When AcAu2 (P6/mmm) is calculated with PBE, the total magnetization is 0.00 μB per formula unit.

We ran PBE+U on CuCrS<sub>2</sub> (R3m) (remark: other calculations of this phase find no net moment) and found that its total magnetization is 3.0 μB per formula unit.

When FePd (R-3m) is calculated with PBE, the total magnetization is 3.24 μB per formula unit.

We ran r2SCAN on Ti<sub>3</sub>SnH (Pm-3m) (remark: the magnetic order is undecided) and found that its total magnetization is 0.00 μB per formula unit.

We ran HSE06 on LuO(OH) (P21/c) and found that its total magnetization is 0.00 μB per formula unit.

We ran r2SCAN+U+rVV10 on RbFe<sub>12</sub>Si<sub>16</sub>O<sub>48</sub> (C2) and found that its total magnetization is 1.00 μB per formula unit.

We ran r2SCAN on Ba5Ta24O63(BO3) (P1) (remark: the magnetic order is undecided) and found that its total magnetization is 0.87 μB per formula unit.

We ran HSE06 on Cu<sub>3</sub>WO<sub>6</sub> (Pa-3) and found that its total magnetization is 0.00 μB per formula unit.